crystal, space group, method, result
Hf5TiMo2N8, P2/m, SOGGA, volume of the unit cell 170.6 Å³; number of formula units Z 1
LiPt2, Fd-3m, HSE03, volume of the unit cell (24 atoms) 401.7 Å³; volume per atom 16.74 Å³
YZn2Al2, Fmmm, HSE06 hybrid DFT, volume of the unit cell 369.9 Å³; number of atoms in the cell 20; volume per atom 18.49 Å³
LiCaLaIr3, R3m, r2SCAN meta-GGA, "volume of the unit cell (hexagonal axes, Z = 3) 329.4 Å³"
WTaCAl, R3m, DFT (PBE), "volume of the unit cell (hexagonal axes, Z = 3) 171.0 Å³"
Th4Si3Bi, R-3m, r2SCAN+rVV10, "volume of the unit cell (hexagonal axes, Z = 3) 696.5 Å³; volume per atom 29.02 Å³"
CuAu-ordered InGaSb2, P-4m2, vdW-DF2, volume of the unit cell 148.4 Å³; number of formula units Z 1
CaMgBe4P4, P2/m, r2SCAN meta-GGA, volume of the unit cell (Z = 1) 151.7 Å³
Tl2Ga2S3Te, P3m1, r2SCAN+D3(BJ), volume of the unit cell 214.7 Å³; number of formula units Z 1
ordered BeHg0.5Zn0.5Te2, Pmm2, B1WC, volume of the unit cell (8 atoms) 209.0 Å³; volume per atom 26.12 Å³
ZrGe, Pm-3m, r2SCAN meta-GGA, volume of the unit cell (Z = 1) 38.16 Å³; volume per atom 19.08 Å³
B2 PtAl, Pm-3m, PW91, volume of the unit cell 29.62 Å³; number of formula units Z 1
Li2MgCdSb2, P-4m2, PET-MAD-S 1.6+D3(BJ) (machine-learned potential), volume of the unit cell 143.7 Å³; number of formula units Z 1
CrMoPAs3, Cm, HSE06 hybrid DFT, volume of the unit cell 179.6 Å³; number of formula units Z 2; volume per atom 14.97 Å³
ZrTaNb6, Amm2, HISS, volume of the unit cell 296.9 Å³; number of formula units Z 2
Cu3CoNi2P3, Amm2, PET-MAD-S 1.6 (machine-learned potential), volume of the unit cell (18 atoms) 206.4 Å³